Simulation summary

compound; space group; functional; E(VB) − E(VB−1) [eV]
C20H14F4O4; P-1, no. 2; r2SCAN+rVV10; 0.05
Cs2CuScI6; Fm-3m, no. 225; r2SCAN+rVV10; 0.00
RbCeF5; C2/c, no. 15; r2SCAN; 0.00
K2SrMgBr6; P21/c, no. 14; r2SCAN+rVV10; 0.00
Nd4B4O11F2; C2/c, no. 15; r2SCAN; 0.00
Ba2ZnS3; Pnma; r2SCAN+rVV10; 0.00
Cs2Mo7O22; C2/c, no. 15; r2SCAN; 0.00
strontium magnesium fluoride; P21/c, no. 14; r2SCAN; 0.00